First-principles data

Within DFT-r2SCAN, Al₂Ag₂Ba (space group P4/nmm) is found to have a DOS at the Fermi level of 0.59 per eV per atom.
Within DFT-r2SCAN, AlZn₃Mg (space group P2₁/m) is found to have a DOS at the Fermi level of 0.26 per eV per atom.
Within DFT-r2SCAN, RhMnCrSi (space group F-43m) is found to have a DOS at the Fermi level of 0.38 per eV per atom.
Within DFT-r2SCAN, Ta3MoCr8 (space group P3m1) is found to have a DOS at the Fermi level of 1.00 per eV per atom.
Within DFT-r2SCAN, dysprosium (space group Im-3m) is found to have a DOS at the Fermi level of 2.20 per eV per atom.
Ag₅AsO₆ (space group C2/m) was studied in DFT-r2SCAN, where its DOS at the Fermi level equals 0.42 per eV per atom.
Within DFT-r2SCAN, Al₃FeLa₃Si₂ (space group P-62m) is found to have a DOS at the Fermi level of 0.32 per eV per atom.
Within r2SCAN+rVV10, SnSc₅Te₅ (space group C2/m) is found to have a DOS at the Fermi level of 0.26 per eV per atom.
InBaTe₂ (space group P2₁/c) was studied in r2SCAN+rVV10, where its DOS at the Fermi level equals 0.11 per eV per atom.
TlAgGd (space group P-6m2) was studied in DFT-r2SCAN, where its DOS at the Fermi level equals 0.54 per eV per atom.
HfMg₁₄Ca (space group P-6m2) was studied in DFT-r2SCAN, where its DOS at the Fermi level equals 0.51 per eV per atom.
MoHf₄S (space group C2/m) was studied in DFT-r2SCAN, where its DOS at the Fermi level equals 0.52 per eV per atom.